With PBEsol+DMFT, we obtain for Ti2Ir2Zn (P4/mbm, #127) a γ of 9.495 mJ/(mol K²).
Calculations on MgLaNi2Sb2 (P-3m1, #164) with PBEsol+DMFT yield a γ of 8.706 mJ/(mol K²).
With PBEsol+DMFT, we obtain for Ta3NbIr8 (P1) a γ of 20.15 mJ/(mol K²).
With PBEsol+DMFT, we obtain for the (001) surface plane of ScFe4P2 (P4_2/mnm, #136) (3.5-Å-thick slab) a γ of 115.08 mJ/(mol K²).
Calculations on MoNi3 (Pmmn, #59) with PBEsol+DMFT yield a γ of 10.192 mJ/(mol K²).
With PBEsol+DMFT, we obtain for TiPtS2Se2 (P-3m1) (at 6 GPa) a γ of 4.344 mJ/(mol K²).
With PBEsol+DMFT, we obtain for La3FeC3 (Cmcm, #63) a γ of 14.217 mJ/(mol K²).
With PBEsol+DMFT, we obtain for TiCo4Cu3 (I4/mmm, #139) a γ of 84.64 mJ/(mol K²).